formula, symmetry, method, vibrational free energy (50 K) [meV/atom], vibrational free energy (100 K) [meV/atom], vibrational free energy (200 K) [meV/atom], vibrational free energy (298 K) [meV/atom], vibrational free energy (600 K) [meV/atom], vibrational free energy (1000 K) [meV/atom]
monoclinic ErAgW2O8, "C2/m, No. 12", DFT-r2SCAN, 67, 64, 52, 32, -63, -245
rhombohedral CsTmS2, "R-3m, No. 166", r2SCAN+rVV10, 28, 23, 0.0, -33, -178, -430
monoclinic NiV2O6 (nickel metavanadate), "C2/c, No. 15", r2SCAN+U, 75, 73, 64, 47, -38, -205
Chevrel-phase SrMo6S8, -, DFT-r2SCAN, 42, 39, 25, 2, -112, -322
normal spinel manganese gallate, -, r2SCAN+U, 67, 66, 59, 44, -37, -200
YAlO2S, P4mm, DFT-r2SCAN, 66, 65, 58, 43, -39, -203
hexagonal La3NiPd2Sn3, "P-62m, No. 189", DFT-r2SCAN, 19, 13, -15, -54, -218, -496
tetragonal Sr2Ca2SbAsO, "I4mm, No. 107", r2SCAN+rVV10, 30, 26, 6, -25, -163, -405
Cd4BeS5, I-4, DFT-r2SCAN, 39, 34, 16, -13, -141, -370
BaLa2ZnO5, I4/mcm, DFT-r2SCAN, 45, 42, 28, 3, -111, -320
rhombohedral BaNi2(AsO4)2, "R-3, No. 148", r2SCAN+U, 70, 68, 58, 41, -47, -219
tetragonal BaSr11Al4O16F4, "P422, No. 89", DFT-r2SCAN, 55, 53, 40, 19, -83, -276